Sr4ZnIr3O12 (strontium zinc iridium oxide) [#2] | r²SCAN | net moment per formula unit 5.0 μB
HoNbC2 (holmium niobium carbide) [#227] | r²SCAN (remark: 4f moments left out) | net moment per formula unit 0.00 μB